First-principles data

AuIn (space group Cmcm) by r2SCAN meta-GGA → states at the Fermi level per eV per atom of its element (Au 5d) 0.066, states at the Fermi level per eV per atom of its element (In 5s) 0.11, states at the Fermi level per eV per atom of its element (In 5p) 0.31
KTl2Br4 (space group P2/m) by r2SCAN+rVV10 → distance to the next valence band of its spin 0.58 eV